DFT results

orthorhombic PdZnSr₂O₅ (Cmc2₁), Co dopant on a Zn site by r2SCAN with HSE06 band edges (remark: further charges may be stable) -> transition level ε(+/3+) measured down from the CBM 1.81 eV
BaIn2Se4 (Fddd), In on Se's site, site 32h at 0.02 0.09 0.75 by r2SCAN+rVV10 with HSE06 band edges (remark: further charges may be stable) -> transition level ε(2+/3+) measured down from the CBM 2.10 eV, transition level ε(+/2+) measured from the VBM 0.75 eV, transition level ε(+/2+) measured down from the CBM 1.92 eV, transition level ε(-/+) measured from the VBM 2.11 eV, transition level ε(-/+) measured down from the CBM 0.56 eV
Ruddlesden-Popper Sr2HfO4 (I4/mmm), N on O's site, site 4c at 0 0.5 0 by r2SCAN with HSE06 band edges (remark: further charges may be stable; The perfect crystal gains by a distortion that a defect or a carrier set off in another calculation, so it is probably unstable at 0 K, and these numbers are for the undistorted form) -> transition level ε(2+/3+) measured down from the CBM 4.24 eV, transition level ε(+/2+) measured from the VBM 1.50 eV, transition level ε(+/2+) measured down from the CBM 3.77 eV, transition level ε(0/+) measured from the VBM 1.72 eV, transition level ε(0/+) measured down from the CBM 3.55 eV
B-Ta₂O₅, Gd dopant on a Ta site by r2SCAN with HSE06 band edges (remark: further charges may be stable; 4f levels left out) -> transition level ε(2-/-) measured down from the CBM 3.51 eV